DFT results

Ca4YZn5 (space group P4/mmm) / DFT (r2SCAN) / ΔE$_{hull}$: 25 meV per atom / E$_{coh}$: 2.24 eV atom⁻¹ / Fermi-level density of states: 0.63 per eV per atom / bare Sommerfeld coefficient: 14.8 mJ/(mol K²) / crystal density: 3.98 g/cm3
In$_{3}$ZnPt$_{4}$Sr$_{2}$ (space group P$\bar{4}$m2) / DFT (r2SCAN) / ΔE$_{hull}$: 62 meV per atom / E$_{coh}$: 4.26 eV atom⁻¹ / Fermi-level density of states: 0.42 per eV per atom / bare Sommerfeld coefficient: 10.0 mJ/(mol K²) / crystal density: 10.01 g/cm3 / heat of formation with spin-orbit effects included: -0.721 eV atom⁻¹